First-principles data

Crystal	Space group	Theory	Result	lab value
Y4MgGa3	P4/mmm	r²SCAN	distance to the convex hull 107 meV per atom; cohesive energy per atom 3.86 eV per atom; total DOS at the Fermi energy 0.56 per eV per atom; band-structure Sommerfeld coefficient γ_band 10.48 mJ/(mol K²); ρ 5.19 g/cm³	-
Sr₄CuAu₃	Pmm2, No. 25	r²SCAN	distance to the convex hull 16 meV per atom; cohesive energy per atom 3.29 eV per atom; total DOS at the Fermi energy 0.59 per eV per atom; band-structure Sommerfeld coefficient γ_band 11.04 mJ/(mol K²); ρ 7.14 g/cm³; SOC-corrected formation energy -0.629 eV per atom	-
GeNb3Se6	P63/mcm	r²SCAN	distance to the convex hull 24 meV per atom; cohesive energy per atom 4.72 eV per atom; total DOS at the Fermi energy 0.34 per eV per atom; band-structure Sommerfeld coefficient γ_band 8.0 mJ/(mol K²); ρ 6.11 g/cm³	-
LaTaNbGe2	I-4m2	r²SCAN	distance to the convex hull 24 meV per atom; cohesive energy per atom 5.85 eV per atom; total DOS at the Fermi energy 0.33 per eV per atom; band-structure Sommerfeld coefficient γ_band 3.85 mJ/(mol K²); ρ 8.91 g/cm³; SOC-corrected formation energy -0.637 eV per atom	-
Ni₆Zn₂CN	P4/mmm, No. 123	r²SCAN	distance to the convex hull 50 meV per atom; cohesive energy per atom 4.44 eV per atom; total DOS at the Fermi energy 0.55 per eV per atom; band-structure Sommerfeld coefficient γ_band 12.9 mJ/(mol K²); ρ 8.15 g/cm³	-
La3Rh9Sn3Si2	P-62m	r²SCAN	distance to the convex hull 20 meV per atom; cohesive energy per atom 5.54 eV per atom; total DOS at the Fermi energy 0.20 per eV per atom; band-structure Sommerfeld coefficient γ_band 8.0 mJ/(mol K²); ρ 9.61 g/cm³; SOC-corrected formation energy -0.844 eV per atom	-
Mg₄PdAl	I422, No. 97	r²SCAN	distance to the convex hull 37 meV per atom; cohesive energy per atom 2.73 eV per atom; total DOS at the Fermi energy 0.29 per eV per atom; band-structure Sommerfeld coefficient γ_band 4.14 mJ/(mol K²); ρ 3.27 g/cm³	-
L12 ZrRh3	Pm-3m	r²SCAN	distance to the convex hull 0.0 meV per atom; cohesive energy per atom 6.24 eV per atom; total DOS at the Fermi energy 0.81 per eV per atom; band-structure Sommerfeld coefficient γ_band 7.64 mJ/(mol K²); ρ 10.95 g/cm³	-
Mg6PtGa	I4/mmm	r²SCAN	distance to the convex hull 99 meV per atom; cohesive energy per atom 2.62 eV per atom; total DOS at the Fermi energy 0.30 per eV per atom; band-structure Sommerfeld coefficient γ_band 5.60 mJ/(mol K²); ρ 4.42 g/cm³; SOC-corrected formation energy -0.262 eV per atom	-
LaZrGe	P4/nmm	r²SCAN	distance to the convex hull 41 meV per atom; cohesive energy per atom 5.25 eV per atom; total DOS at the Fermi energy 0.70 per eV per atom; band-structure Sommerfeld coefficient γ_band 4.92 mJ/(mol K²); ρ 6.45 g/cm³	-
Y2Ru2Zn2C	C2/m	r²SCAN	distance to the convex hull 0.0 meV per atom; cohesive energy per atom 4.90 eV per atom; total DOS at the Fermi energy 0.51 per eV per atom; band-structure Sommerfeld coefficient γ_band 8.40 mJ/(mol K²); ρ 7.18 g/cm³	-
RbEuF₃	R3̄c, No. 167	r²SCAN	distance to the convex hull 51 meV per atom; cohesive energy per atom 4.66 eV per atom; total DOS at the Fermi energy 0.26 per eV per atom; band-structure Sommerfeld coefficient γ_band 3.10 mJ/(mol K²); ρ 4.78 g/cm³	-
Cu₄Zn₃	R3̄, No. 148	r²SCAN	distance to the convex hull 9 meV per atom; cohesive energy per atom 2.95 eV per atom; total DOS at the Fermi energy 0.25 per eV per atom; band-structure Sommerfeld coefficient γ_band 4.20 mJ/(mol K²); ρ 8.69 g/cm³	-
YMn2BC	Cm	r²SCAN	distance to the convex hull 54 meV per atom; cohesive energy per atom 5.22 eV per atom; total DOS at the Fermi energy 0.28 per eV per atom; band-structure Sommerfeld coefficient γ_band 3.30 mJ/(mol K²); ρ 5.99 g/cm³	-
YSc₂Se	Cmcm, No. 63	r²SCAN	distance to the convex hull 102 meV per atom; cohesive energy per atom 4.58 eV per atom; total DOS at the Fermi energy 0.64 per eV per atom; band-structure Sommerfeld coefficient γ_band 6.04 mJ/(mol K²); ρ 4.62 g/cm³	-
Hg₂UF₆	P3̄1m, No. 162	r2SCAN+rVV10	distance to the convex hull 30 meV per atom; cohesive energy per atom 4.25 eV per atom; total DOS at the Fermi energy 0.28 per eV per atom; band-structure Sommerfeld coefficient γ_band 5.94 mJ/(mol K²); ρ 8.12 g/cm³; SOC-corrected formation energy -2.837 eV per atom	-
ScFeIr	Imma	r²SCAN	distance to the convex hull 76 meV per atom; cohesive energy per atom 5.94 eV per atom; total DOS at the Fermi energy 0.54 per eV per atom; band-structure Sommerfeld coefficient γ_band 3.84 mJ/(mol K²); ρ 10.36 g/cm³; SOC-corrected formation energy -0.675 eV per atom	-
NiB	Cmcm, No. 63	r²SCAN	distance to the convex hull 2 meV per atom; cohesive energy per atom 5.67 eV per atom; total DOS at the Fermi energy 0.26 per eV per atom; band-structure Sommerfeld coefficient γ_band 1.22 mJ/(mol K²); ρ 7.31 g/cm³	density = 7.13 g/cm³ (CrB type)
SrYNi₂In₄	Amm2, No. 38	r²SCAN	distance to the convex hull 72 meV per atom; cohesive energy per atom 3.55 eV per atom; total DOS at the Fermi energy 0.51 per eV per atom; band-structure Sommerfeld coefficient γ_band 9.60 mJ/(mol K²); ρ 7.16 g/cm³	-
KCeCuTe4	P4/nmm	r2SCAN+rVV10	distance to the convex hull 0.0 meV per atom; cohesive energy per atom 3.77 eV per atom; total DOS at the Fermi energy 0.33 per eV per atom; band-structure Sommerfeld coefficient γ_band 5.46 mJ/(mol K²); ρ 6.05 g/cm³	-
BaCaPd₂Zn₂	P3̄m1, No. 164	r²SCAN	distance to the convex hull 21 meV per atom; cohesive energy per atom 3.12 eV per atom; total DOS at the Fermi energy 0.37 per eV per atom; band-structure Sommerfeld coefficient γ_band 5.28 mJ/(mol K²); ρ 6.12 g/cm³	-
NbMo	Imma, No. 74	r²SCAN	distance to the convex hull 9 meV per atom; cohesive energy per atom 6.15 eV per atom; total DOS at the Fermi energy 0.55 per eV per atom; band-structure Sommerfeld coefficient γ_band 2.58 mJ/(mol K²); ρ 9.38 g/cm³	Nb0.5Mo0.5 (alloy, bcc, Im-3m): Sommerfeld coefficient = 2.01 mJ/(mol K²)
BaAuBi	P-6m2	r2SCAN+rVV10	distance to the convex hull 27 meV per atom; cohesive energy per atom 3.75 eV per atom; total DOS at the Fermi energy 0.09 per eV per atom; band-structure Sommerfeld coefficient γ_band 0.66 mJ/(mol K²); ρ 9.23 g/cm³; SOC-corrected formation energy -0.875 eV per atom	-
Ca₂Rh₄ZnSn₃	P4̄m2, No. 115	r²SCAN	distance to the convex hull 35 meV per atom; cohesive energy per atom 4.35 eV per atom; total DOS at the Fermi energy 0.43 per eV per atom; band-structure Sommerfeld coefficient γ_band 10.2 mJ/(mol K²); ρ 7.40 g/cm³; SOC-corrected formation energy -0.627 eV per atom	-
δ-Cu₇In₃	-	r²SCAN	distance to the convex hull 0.0 meV per atom; cohesive energy per atom 3.48 eV per atom; total DOS at the Fermi energy 0.23 per eV per atom; band-structure Sommerfeld coefficient γ_band 5.4 mJ/(mol K²); ρ 9.10 g/cm³	-
Pu₂MnSi₂	C2/m, No. 12	r²SCAN	distance to the convex hull 0.0 meV per atom; cohesive energy per atom 4.40 eV per atom; total DOS at the Fermi energy 0.78 per eV per atom; band-structure Sommerfeld coefficient γ_band 9.15 mJ/(mol K²); ρ 9.79 g/cm³; SOC-corrected formation energy -0.591 eV per atom	-
AgCoCr₄Se₈	F4̄3m, No. 216	r²SCAN	distance to the convex hull 7 meV per atom; cohesive energy per atom 3.66 eV per atom; total DOS at the Fermi energy 0.45 per eV per atom; band-structure Sommerfeld coefficient γ_band 14.7 mJ/(mol K²); ρ 5.68 g/cm³	-
LaAu₂Ga₃	C2/m, No. 12	r²SCAN	distance to the convex hull 84 meV per atom; cohesive energy per atom 3.80 eV per atom; total DOS at the Fermi energy 0.44 per eV per atom; band-structure Sommerfeld coefficient γ_band 6.24 mJ/(mol K²); ρ 9.90 g/cm³; SOC-corrected formation energy -0.608 eV per atom	-
LaYRhZn	F4̄3m, No. 216	r²SCAN	distance to the convex hull 99 meV per atom; cohesive energy per atom 4.26 eV per atom; total DOS at the Fermi energy 0.57 per eV per atom; band-structure Sommerfeld coefficient γ_band 5.40 mJ/(mol K²); ρ 7.19 g/cm³	-
CdH₂I₅	P1, No. 1	r2SCAN+rVV10	distance to the convex hull 118 meV per atom; cohesive energy per atom 1.81 eV per atom; total DOS at the Fermi energy 0.07 per eV per atom; band-structure Sommerfeld coefficient γ_band 1.28 mJ/(mol K²); ρ 4.02 g/cm³; SOC-corrected formation energy -0.141 eV per atom	-
La4GeSi	Pmmn	r²SCAN	distance to the convex hull 96 meV per atom; cohesive energy per atom 4.64 eV per atom; total DOS at the Fermi energy 0.74 per eV per atom; band-structure Sommerfeld coefficient γ_band 10.50 mJ/(mol K²); ρ 6.39 g/cm³	-
Nb₃MoS₆	P6₃22, No. 182	r²SCAN	distance to the convex hull 24 meV per atom; cohesive energy per atom 5.47 eV per atom; total DOS at the Fermi energy 0.09 per eV per atom; band-structure Sommerfeld coefficient γ_band 2.2 mJ/(mol K²); ρ 5.26 g/cm³	-